Computed values

* Cs3Rb2AuSbAs in R3m, No. 160: PET-OMAD-S (machine-learned potential) unit cell volume (hexagonal axes) 931.0 Å³, number of atoms in the cell 24, volume per atom 38.79 Å³
* Ba3Ge2O4Te3 in R3m: r2SCAN+rVV10 unit-cell volume (hexagonal axes, Z = 3) 934.2 Å³
* WMoSeTe2S in P3m1: rev-vdW-DF2 conventional cell volume 132.0 Å³, number of formula units Z 1
* PbCoOSe in Cmcm: DFT-PBEsol unit cell volume 291.5 Å³, number of atoms in the cell 16, volume per atom 18.22 Å³
* FeCl2 (ferrous chloride) in P2_1/c, No. 14: r2SCAN+rVV10 unit cell volume (6 atoms) 126.5 Å³
* CdSe (cadmium selenide) in P6_3mc, No. 186: hybrid DFT (HSE06) conventional cell volume 464.2 Å³, number of formula units Z 8
* Nb2W2C3 in I4/mmm, No. 139: optB88-vdW conventional cell volume (14 atoms) 168.7 Å³
* half-Heusler LiAlSn: DFT (r2SCAN) cell volume V 262.4 Å³, number of formula units Z 4